At the DFT (r2SCAN) level, Mo2Zn9Ga3 [P-3m1] shows an energy below which phonons contribute half of the electrical resistivity at 77 K of 14 meV.
At the DFT (r2SCAN) level, TaW [Cm, monoclinic] shows an energy below which phonons contribute half of the electrical resistivity at 77 K of 17 meV.
At the PBEsol with spin–orbit coupling level, Hf₂Ni [I4/mcm, tetragonal] shows an energy below which phonons contribute half of the electrical resistivity at 77 K of 10 meV.
At the DFT (r2SCAN) level, Zr₃PtCu₂Al₃ [P6̄2m, hexagonal] shows an energy below which phonons contribute half of the electrical resistivity at 77 K of 18 meV.